DFT results

r²SCAN+rVV10 run on ZrB2 (11-20)/tetragonal BaTiO3 (100) interface finished: minimum interfacial distance = 1.46 angstrom, interfacial dipole = -0.301 eV
r²SCAN+rVV10 run on Bi (0001)/GaSe (0001) (P63/mmc) interface finished: minimum interfacial distance = 3.66 angstrom, interfacial dipole = -0.01 eV
r²SCAN+rVV10 run on BeSe (110)/Bi2SiO5 (100) interface finished: minimum interfacial distance = 1.53 angstrom
r²SCAN+rVV10 run on Ta3Al2C (100)/MgSb2O6 (001) interface finished: minimum interfacial distance = 1.80 angstrom, interfacial dipole = -1.05 eV